{"compound": "amorphous Si2N2O", "system": "Br on N's site, mean over sites", "method": "DFT-HSE06", "remark": "this method missed its lab check in oxides; a learned potential made the glass; only 1 of 6 sites gave a value", "0 → +1 charge transition level above the valence band top, atoms fixed in the relaxed structure of charge state 0 [eV]": 0.50, "vertical CTL (0 → +1) depth from the CBM [eV]": 4.12, "0 → -1 charge transition level above the valence band top, atoms fixed in the relaxed structure of charge state 0 [eV]": 5.42, "vertical CTL (0 → -1) depth from the CBM [eV]": -0.80}
{"compound": "CoRuO2(BO3)", "space_group": "C2221", "method": "r2SCAN+U", "mass per unit volume [g cm⁻³]": 5.52, "energy above the convex hull of competing phases [meV atom⁻¹]": 117}
{"compound": "WK2Cl4F2", "space_group": "No. 12", "method": "r2SCAN+U+rVV10", "calculated bandgap energy [eV]": 1.9}
{"compound": "PtCd2O4", "space_group": "No. 65", "method": "DFT-r2SCAN", "lowest zone-center optical phonon frequency (negative if imaginary) [cm^-1]": 71.50}
{"compound": "Mg3HgS4", "space_group": "P-43m", "system": "Hg on Mg's site, in the growth that favours it most", "method": "r2SCAN with HSE06 band edges", "formation energy in the +2 charge state with the Fermi level at the valence band maximum [eV]": -0.71, "formation energy in the 0 charge state with the Fermi level at the valence band maximum [eV]": 0.08, "formation energy in the -1 charge state with the Fermi level at the valence band maximum [eV]": 3.91}
{"compound": "cubic barium dichloride", "method": "DFT-r2SCAN", "r2SCAN electronic dielectric constant": 2.80}
{"compound": "HgTe", "space_group": "F-43m", "system": "+1.5% biaxial strain in the (110) plane, other dimensions held", "method": "vdW-DF3-opt2", "strain-induced change in total energy [meV atom⁻¹]": 4.114, "average in-plane stress (tensile positive) [GPa]": 1.196}
{"compound": "AlFeHf4", "space_group": "No. 124", "method": "DFT-r2SCAN", "Vzz(Al) [×10²¹ V/m²]": 1.18, "Al-site field-gradient asymmetry parameter": 0.00, "Al NQCC (absolute value) [MHz]": 4.18, "max. NQR freq. (Al) [MHz]": 1.25}
{"compound": "Be2B24C", "space_group": "No. 21", "method": "DFT-r2SCAN", "energy offset between the first and second valence bands [eV]": 0.00}
{"compound": "ordered PbCdSe0.5S0.5Te", "space_group": "No. 6", "method": "N12", "remark": "doubtful: the gap is so narrow that the bands may be inverted", "conduction-band effective mass [m_0]": 0.19}
{"compound": "Sn3Ru2", "space_group": "No. 116", "system": "(0 0 1) facet, terminated by a half-occupied layer of Ru, with 2 Sn beneath", "method": "DFT-r2SCAN", "work function [eV]": 4.2}
{"compound": "SnRh5Mg2Si2", "space_group": "No. 127", "method": "DFT-r2SCAN", "Rh 4d contribution to N(EF) in states per eV per Rh atom": 0.27, "Sn 5s contribution to N(EF) in states per eV per Sn atom": 0.033, "Sn 5p contribution to N(EF) in states per eV per Sn atom": 0.25, "Si 3p contribution to N(EF) in states per eV per Si atom": 0.13}
{"compound": "Sn2AgLi2", "space_group": "No. 141", "method": "DFT-r2SCAN", "density of electronic states at εF [per eV per atom]": 0.22}
{"compound": "NbPrNaKO5", "space_group": "No. 129", "method": "DFT-r2SCAN", "frequency of the highest polar LO mode [cm^-1]": 853}
{"compound": "ordered Sn0.5Si0.5SSe", "system": "two-dimensional (2D) nanosheet", "method": "HSEsol", "electron affinity (EA) [eV]": 5.4}
{"compound": "Be2Ru", "space_group": "No. 194", "system": "99Ru Mössbauer spectroscopy", "method": "DFT-r2SCAN", "Ru Mössbauer isomer shift with respect to ruthenium metal [mm/s]": -0.19, "eQV_zz(Ru) [mm/s]": -0.02, "Vzz(Ru) [×10²¹ V/m²]": -0.32, "Ru-site field-gradient asymmetry parameter": 0.00}